Computed values

According to PET-MAD-S 1.6 (machine-learned potential), In2Al5AsSbP5 (Cm) has a unit cell volume of 654.5 Å³ and a number of atoms in the cell of 28.
At the DFT (r2SCAN) level, CsCl-type IrGa (Pm-3m) shows a unit cell volume of 27.80 Å³ and a number of atoms in the cell of 2.
According to DFT (PBE), Tm2Mn9Co3As7 (thulium manganese cobalt arsenide) (Pm) has a unit-cell volume (21 atoms) of 302.4 Å³.
According to DFT (PBEsol), ZnGa2Te4 (zinc gallium telluride) (P-42m) has a unit cell volume of 206.5 Å³ and a number of formula units Z of 1.
At the r2SCAN+rVV10 level, La2HgI6 (lanthanum mercury iodide) (P-31m) shows a volume of the conventional unit cell of 439.9 Å³, a number of formula units Z of 1 and a volume per atom of 48.88 Å³.
At the DFT (r2SCAN) level, SrLa2W2ReN9 (P-1) shows a conventional cell volume of 531.9 Å³ and a number of formula units Z of 2.
According to vdW-DF3-opt2, ordered In2CS0.5Se0.5 (I-4) has a unit cell volume (16 atoms) of 344.2 Å³.
According to DFT (PBEsol), ZrSe2 (zirconium selenide) (Fm-3m) has a unit cell volume of 280.5 Å³, a number of formula units Z of 4 and a volume per atom of 23.38 Å³.